Computed values

LuZnAsO (R-3m) was studied in DFT (PBEsol), where its conventional cell volume (hexagonal axes) equals 392.9 Å³ and its number of formula units Z equals 6.
Within r2SCAN+U, inverse trirutile Cr2TeO6 is found to have a volume of the conventional unit cell (18 atoms) of 187.7 Å³.
Within DFT (PBEsol), Co3Fe (Pm-3m) is found to have a volume of the unit cell of 42.40 Å³ and a number of formula units Z of 1.
Within DFT (PBE), U3Fe4Ge4 (Immm, #71) is found to have a unit cell volume of 365.4 Å³, a number of formula units Z of 2 and a volume per atom of 16.61 Å³.
Within rVV10, ZrSn2S4Se2 (P3m1) is found to have a volume of the conventional unit cell (Z = 1) of 220.2 Å³.
Within r2SCAN-L, WRhCoCu (F-43m, #216) is found to have a cell volume (Z = 4) of 211.9 Å³ and a volume per atom of 13.25 Å³.
Zr2PbAsTe2 (P-4m2, #115) was studied in HSE06+D3(BJ), where its cell volume V (Z = 1) equals 134.5 Å³.
Within DFT (PBEsol), TaNbBi2 (Pmm2, #25) is found to have a cell volume (8 atoms) of 178.9 Å³ and a volume per atom of 22.36 Å³.
Within r2SCAN+rVV10, Cs2CuBr3 (C2/c, #15) is found to have a unit cell volume of 859.9 Å³ and a number of formula units Z of 4.
Co2HfGa (Fm-3m) was studied in DFT (r2SCAN), where its unit cell volume equals 217.4 Å³ and its number of atoms in the cell equals 16.
Within DFT (PBE), FeCoGeSi (P21) is found to have a unit cell volume of 94.42 Å³ and a number of formula units Z of 2.
Within DFT (PBEsol), TiAgZnGa (P4mm, #99) is found to have a cell volume of 61.12 Å³ and a number of atoms in the cell of 4.